DFT results

C15H12ClNO5 (P-1) by r²SCAN+rVV10 → mean Bader charge (C) 0.19 e, mean Bader charge (H) 0.13 e, mean Bader charge (O) -0.93 e, mean Bader charge (N) 0.39 e, mean Bader charge (Cl) -0.18 e